Computed values

* β-Ga2O3 in C2/m: LDA volume of the unit cell (Z = 4) 212.0 Å³
* Sr3Si2O7 in I4/mmm: r2SCAN unit cell volume (24 atoms) 266.6 Å³, volume per atom 11.11 Å³
* WMo3N4 in Fdd2: r2SCAN volume of the unit cell (64 atoms) 642.5 Å³
* Rb4ZnSb2 in R-3m: PBE unit cell volume (hexagonal axes) 1028 Å³, number of formula units Z 3